{"formula": "La6UO12", "sg": "R-3", "case": "at 600 K", "xc": "DFT-r2SCAN", "phonon frequency below which 50% of the heat is carried for a grain size of 100 nm [1/cm]": 56, "phonon frequency below which 90% of the heat is carried for a grain size of 100 nm [1/cm]": 162}
{"formula": "triclinic SrGe2O5", "sg": "P-1", "case": "at 300 K", "xc": "DFT-r2SCAN", "phonon frequency below which 50% of the heat is carried for a grain size of 100 nm [1/cm]": 87, "phonon frequency below which 90% of the heat is carried for a grain size of 100 nm [1/cm]": 312}
{"formula": "CuMn2CrO6", "sg": "P1", "case": "at 600 K", "xc": "r2SCAN+U", "phonon frequency below which 50% of the heat is carried for a grain size of 100 nm [1/cm]": 102, "phonon frequency below which 90% of the heat is carried for a grain size of 100 nm [1/cm]": 254}
{"formula": "HP2-silicon(IV) sulfide", "sg": "P21/c", "case": "at 600 K", "xc": "DFT-r2SCAN", "phonon frequency below which 50% of the heat is carried for a grain size of 100 nm [1/cm]": 49, "phonon frequency below which 90% of the heat is carried for a grain size of 100 nm [1/cm]": 195}
{"formula": "hexagonal Ba3Ir(CN)3", "sg": "P63/m", "case": "at 300 K", "xc": "DFT-r2SCAN", "phonon frequency below which 90% of the heat is carried for a grain size of 100 nm [1/cm]": 97}
{"formula": "orthorhombic Rb2Li14Pb3O14", "sg": "Immm", "case": "at 300 K", "xc": "DFT-r2SCAN", "phonon frequency below which 50% of the heat is carried for a grain size of 100 nm [1/cm]": 50, "phonon frequency below which 90% of the heat is carried for a grain size of 100 nm [1/cm]": 281}
{"formula": "rhombohedral ordered Mg0.8Zn0.2Se", "sg": "R3m", "case": "at 300 K", "xc": "r2SCAN+rVV10", "phonon frequency below which 50% of the heat is carried for a grain size of 100 nm [1/cm]": 67, "phonon frequency below which 90% of the heat is carried for a grain size of 100 nm [1/cm]": 118}
{"formula": "monoclinic Pt(NO3)2 (platinous nitrate)", "sg": "P21/c", "case": "at 300 K", "xc": "r2SCAN+rVV10", "phonon frequency below which 50% of the heat is carried for a grain size of 100 nm [1/cm]": 48}
{"formula": "CaAu2F8", "sg": "I422", "case": "at 600 K", "xc": "DFT-r2SCAN", "phonon frequency below which 50% of the heat is carried for a grain size of 100 nm [1/cm]": 41, "phonon frequency below which 90% of the heat is carried for a grain size of 100 nm [1/cm]": 146}
{"formula": "Rb2YBiSe4", "sg": "P2/m", "case": "at 300 K", "xc": "r2SCAN+rVV10", "phonon frequency below which 50% of the heat is carried for a grain size of 100 nm [1/cm]": 48, "phonon frequency below which 90% of the heat is carried for a grain size of 100 nm [1/cm]": 115}
{"formula": "cubic LaPdBi", "sg": "F-43m", "case": "at 600 K", "xc": "r2SCAN+rVV10", "phonon frequency below which 50% of the heat is carried for a grain size of 100 nm [1/cm]": 54, "phonon frequency below which 90% of the heat is carried for a grain size of 100 nm [1/cm]": 88}
{"formula": "tetragonal BeCN2", "sg": "I-4m2", "case": "at 600 K", "xc": "DFT-r2SCAN", "phonon frequency below which 50% of the heat is carried for a grain size of 100 nm [1/cm]": 201, "phonon frequency below which 90% of the heat is carried for a grain size of 100 nm [1/cm]": 371}
{"formula": "Ca2MnAs2", "sg": "Ibam", "case": "at 300 K", "xc": "DFT-r2SCAN", "phonon frequency below which 50% of the heat is carried for a grain size of 100 nm [1/cm]": 61, "phonon frequency below which 90% of the heat is carried for a grain size of 100 nm [1/cm]": 160}
{"formula": "monoclinic Nb3O7F", "sg": "Cm", "case": "at 600 K", "xc": "DFT-r2SCAN", "phonon frequency below which 50% of the heat is carried for a grain size of 100 nm [1/cm]": 136, "phonon frequency below which 90% of the heat is carried for a grain size of 100 nm [1/cm]": 813}
{"formula": "rhombohedral Rb3Ag3P2", "sg": "R-3m", "case": "at 300 K", "xc": "r2SCAN+rVV10", "phonon frequency below which 50% of the heat is carried for a grain size of 100 nm [1/cm]": 35, "phonon frequency below which 90% of the heat is carried for a grain size of 100 nm [1/cm]": 89}
{"formula": "tetragonal ordered Mg0.5Cd0.5S", "sg": "P-4m2", "case": "at 300 K", "xc": "DFT-r2SCAN", "phonon frequency below which 50% of the heat is carried for a grain size of 100 nm [1/cm]": 67, "phonon frequency below which 90% of the heat is carried for a grain size of 100 nm [1/cm]": 152}
{"formula": "monoclinic HfVSi2O7", "sg": "C2", "case": "at 300 K", "xc": "r2SCAN+U", "phonon frequency below which 50% of the heat is carried for a grain size of 100 nm [1/cm]": 80, "phonon frequency below which 90% of the heat is carried for a grain size of 100 nm [1/cm]": 284}
{"formula": "Cs5Nb2S4Br9", "sg": "Immm", "case": "at 300 K", "xc": "r2SCAN+rVV10", "phonon frequency below which 50% of the heat is carried for a grain size of 100 nm [1/cm]": 24, "phonon frequency below which 90% of the heat is carried for a grain size of 100 nm [1/cm]": 59}
{"formula": "Sr2FeAlO6", "sg": "P4/mmm", "case": "at 300 K", "xc": "r2SCAN+U", "phonon frequency below which 50% of the heat is carried for a grain size of 100 nm [1/cm]": 122, "phonon frequency below which 90% of the heat is carried for a grain size of 100 nm [1/cm]": 375}
{"formula": "monoclinic K2SrCeSe4", "sg": "P2/m", "case": "at 600 K", "xc": "r2SCAN+rVV10", "phonon frequency below which 50% of the heat is carried for a grain size of 100 nm [1/cm]": 58, "phonon frequency below which 90% of the heat is carried for a grain size of 100 nm [1/cm]": 123}
{"formula": "orthorhombic SrCuScSe2S", "sg": "Cmcm", "case": "at 300 K", "xc": "DFT-r2SCAN", "phonon frequency below which 50% of the heat is carried for a grain size of 100 nm [1/cm]": 65, "phonon frequency below which 90% of the heat is carried for a grain size of 100 nm [1/cm]": 192}
{"formula": "Mn3Cr3O8", "sg": "C2/m", "case": "at 300 K", "xc": "r2SCAN+U", "phonon frequency below which 50% of the heat is carried for a grain size of 100 nm [1/cm]": 108, "phonon frequency below which 90% of the heat is carried for a grain size of 100 nm [1/cm]": 263}
{"formula": "LaMg2ZnP3", "sg": "P63/mmc", "case": "at 600 K", "xc": "DFT-r2SCAN", "phonon frequency below which 50% of the heat is carried for a grain size of 100 nm [1/cm]": 82, "phonon frequency below which 90% of the heat is carried for a grain size of 100 nm [1/cm]": 183}
{"formula": "monoclinic Sr2TiIrO6", "sg": "C2/m", "case": "at 600 K", "xc": "DFT-r2SCAN", "phonon frequency below which 50% of the heat is carried for a grain size of 100 nm [1/cm]": 99, "phonon frequency below which 90% of the heat is carried for a grain size of 100 nm [1/cm]": 294}